Ge$_{4}$NiRu (R$\bar{3}$m) by MACE-MPA-0 (machine-learned potential) => unit-cell volume (hexagonal axes) 298.3 Å³, number of atoms in the cell 18